Simulation summary

When In3Ga2As2Sb3 (R3m) is calculated with PBEsol, the volume of the unit cell (hexagonal axes) is 888.3 Å³ and the number of atoms in the cell is 30.